At the r2SCAN+rVV10 with HSE06 band edges level, Zn on Ga's site in AgZnGaTe3 in Cm (in the growth that favours it most) shows a formation energy with Fermi level in mid gap of -0.14 eV. At the r2SCAN with HSE06 band edges level, the In_Cd defect in CdSiAsP in Cc, monoclinic (at the chemical potential limit most favorable to the defect) shows a formation energy with Fermi level in mid gap of 0.38 eV. At the r2SCAN with HSE06 band edges level, Si on In's site in In2Si2O7 in C2/m (in the growth that favours it most) (remark: further charges may be stable) shows a formation energy with Fermi level in mid gap of 1.50 eV. According to r2SCAN+rVV10 with HSE06 band edges, the Li_Cd defect in CdZn₄Te₄Se in Imm2, orthorhombic (at the chemical potential limit most favorable to the defect) has a formation energy with Fermi level in mid gap of -0.15 eV. At the r2SCAN with HSE06 band edges level, N on S's site in Cu2ZnIn2S5 in Cm (site 2a at 0.3 0 0.53, in the growth that favours it most) shows a formation energy with Fermi level in mid gap of 1.93 eV. At the r2SCAN with HSE06 band edges level, the C_P defect in MgGeP₂ in I4̄2d, tetragonal (at the chemical potential limit most favorable to the defect) shows a formation energy with Fermi level in mid gap of 2.37 eV. At the r2SCAN with HSE06 band edges level, interstitial Li in Sr3O(CO4) in I4/mcm (in the growth that favours it most) (remark: further charges may be stable) shows a formation energy with Fermi level in mid gap of 2.37 eV. According to r2SCAN with HSE06 band edges, the Na_K defect in K₂Na₄Be₂O₅ in P4₂/mnm, tetragonal (at the chemical potential limit most favorable to the defect) (remark: Its formation energy is below zero at every Fermi level, so either the crystal takes up this defect in bulk, or a competing phase that would limit it isn't listed) has a formation energy with Fermi level in mid gap of -0.16 eV.